Simulation summary

## AlSiSe3 [P-31m], (0001) slab, top layer 3 Se, then Si, from the bulk band edges
HSE results
surface electron affinity χ: 3.79 eV

## CaMgF4, (001) film, about 8 Å thick (on the ordered crystal's own axes)
DFT-LDA results
electron affinity χ: 1.86 eV

## monoclinic GeP [C2/m], (20-1) surface, ending in P over 2 P, from the bulk band edges
r²SCAN+rVV10 results
surface electron affinity χ: 4.24 eV

## KAl2(PO4)2(OH)·4H2O [Pba2], (010) slab, top layer O, then H, O (out of OH), H (out of OH) and O, from the bulk band edges
HSE results
surface electron affinity χ: 1.26 eV

## lithium zinc fluorosulphate [Pnma], (101) slab, top layer a half-occupied layer of Li, then F, from the bulk band edges
HSE results
surface electron affinity χ: 1.01 eV

## C4H14Br4N2Pb [P-1], (-111) slab, top layer Br, then HBr, from the bulk band edges
HSE results
surface electron affinity χ: 3.04 eV

## AgInTe2 [I-42d], (001) surface, ending in half a plane of Te over AgIn, from the bulk band edges
HSE results
surface electron affinity χ: 3.85 eV

## Ba3SrO4 [Cmmm], (201) surface, ending in Ba3SrO4 over Ba3SrO4, from the bulk band edges
r²SCAN results
surface electron affinity χ: 0.88 eV

## CuLaBaS3 [Pnma], (100) slab, top layer Ba, then S, LaS, Cu and S, from the bulk band edges
r²SCAN results
surface electron affinity χ: 0.85 eV

## K2Te [Fm-3m], (331) surface, ending in K over Te, from the bulk band edges
r²SCAN+rVV10 results
surface electron affinity χ: 1.69 eV

## indium(I) tetrafluoroborate [Pnma], (100) slab, top layer F (out of BF), then B (out of BF) and 2 F, from the bulk band edges
r²SCAN results
surface electron affinity χ: 3.10 eV

## Te2SO7 [Pmn2_1], (010) slab, top layer a half-occupied layer of O, then S, 2 O, a half-occupied layer of O and 2 Te, from the bulk band edges
HSE results
surface electron affinity χ: 4.27 eV

## Cu2O [Fd-3m], (111) surface, ending in half a plane of Cu over O, from the bulk band edges
r²SCAN results
surface electron affinity χ: 3.48 eV
expt.: Cu2O (cuprite, Pn-3m): surface electron affinity 3.1 eV (300 K, approximate)

## Cd4Te3S [Pmn21], (100) surface, ending in Cd2TeS over Cd, from the bulk band edges
HSE results
surface electron affinity χ: 4.17 eV

## gadolinium titanate [Cmc2_1], (100) slab, top layer Gd2Ti2O7, then Gd2Ti2O7, from the bulk band edges
HSE results
surface electron affinity χ: 1.56 eV

## GaInSSe2, nanosheet, two monolayers in the same orientation, selenium above selenium
LAK results
remark: doubtful: the smearing may have much effect on the result
electron affinity χ: 3.72 eV